Computed values

When Zn2Co (space group C2/m) is calculated with r2SCAN, the average of the 12 shortest interatomic distances from the Zn site is 2.645 Å.